Calculated properties

| Compound | Space group | Case | Method | Result |
|---|---|---|---|---|
| TlCuHfS3 | Cmcm | (011) surface, ending in Cu over S | DFT (r2SCAN) | outward shift δz of outer Cu atoms with respect to mid-slab -0.28 Å |
| YCrO4F | C2/m | (110) surface, ending in F over O | DFT (r2SCAN) | outward shift δz of outer F atoms with respect to mid-slab 0.37 Å |
| monoclinic Y2O3 | - | (010) surface plane, top layer Y2O3, then Y2O3 | DFT (r2SCAN) | outward shift δz of outer Y atoms with respect to mid-slab -0.12 Å |
| Ba5B4O10F2 | C2/c | (10-1) surface plane, top layer Ba, then O | DFT (r2SCAN) | outward shift δz of outer Ba atoms with respect to mid-slab -0.11 Å |
| Eu5Sn3H | I4/mcm | (101) surface, ending in half a plane of Eu over half a plane of SnH, half a plane of Eu, Sn and Eu | DFT (r2SCAN) | outward shift δz of outer Eu atoms with respect to mid-slab -0.07 Å |
| CaPdSi | P21/c | (100) surface plane, top layer CaSi, then Pd | DFT (r2SCAN) | outward shift δz of outer Si atoms with respect to mid-slab -0.21 Å; outward shift δz of outer Ca atoms with respect to mid-slab 0.10 Å |
| S phase (MgCuAl2) | - | (001) surface plane, top layer a half-occupied layer of MgCu, then Al | DFT (r2SCAN) | outward shift δz of outer Mg atoms with respect to mid-slab -0.24 Å; outward shift δz of outer Cu atoms with respect to mid-slab -0.22 Å |
| Ba8AgN2 | C2/m | (010) surface plane, top layer 2 Ba, then Ba4AgN2 | r²SCAN+rVV10 | outward shift δz of outer Ba atoms with respect to mid-slab 0.13 Å |
| CaY5Se6 | C2/m | (10-1) surface plane, top layer CaY5Se6, then CaY5Se6 | DFT (r2SCAN) | outward shift δz of outer Y atoms with respect to mid-slab -0.22 Å; outward shift δz of outer Ca atoms with respect to mid-slab -0.03 Å |
| Pd5GaAs | P4/mmm | (001) surface, ending in half a plane of As over 2 Pd | DFT (r2SCAN) | outward shift δz of outer As atoms with respect to mid-slab -0.27 Å |
| Ca5Al2Si3O14 | C2/c | (10-1) surface plane, top layer Si, then CaO | DFT (r2SCAN) | outward shift δz of outer Si atoms with respect to mid-slab -0.90 Å |
| Sn3(P2O7)2 | P21/c | (11-1) surface plane, top layer O, then SnO, P and SnO | DFT (r2SCAN) | outward shift δz of outer O atoms with respect to mid-slab -0.62 Å |